We ran r2SCAN+rVV10 on CeCl₂F₆ (Cm) and found that its cell volume V (18 atoms) is 287.1 Å³.
When OsAlMn₂O₆ (R3) is calculated with r2SCAN+U, the volume of the unit cell (hexagonal axes) is 318.0 Å³ and the number of atoms in the cell is 30.
We ran DFT (PBE) on SnSi₄ (Cm) and found that its cell volume is 461.4 Å³ and its number of formula units Z is 4.
We ran r2SCAN+U on CoBeSi₂O₆ (Ibam) and found that its conventional cell volume (Z = 4) is 491.6 Å³.